First-principles data

crystal & symmetry & method & atomic volume [Å^3/atom] \\
\hline
Y8Si5C & I-4 & DFT (PBEsol) & 22.4 \\